DFT results

With DFT (r2SCAN), we obtain for tetragonal mercury beryllium sulfide (Hg3BeS4) (I-42m, no. 121) a cell volume of 358.7 Å³ and a number of formula units Z of 2.

Calculations on tetragonal tristrontium aluminate (I4/mmm, no. 139) with hybrid DFT (HSE06) yield a unit-cell volume of 282.7 Å³, a number of formula units Z of 2 and a volume per atom of 12.85 Å³.

With DFT (LDA), we obtain for triclinic Cs2S2O5 (P1, no. 1) a volume of the conventional unit cell (Z = 1) of 183.1 Å³.

Calculations on triclinic In7BiSb2Te6 (P1, no. 1) with hybrid DFT (HSE06) yield a unit cell volume of 581.0 Å³, a number of formula units Z of 1 and a volume per atom of 36.31 Å³.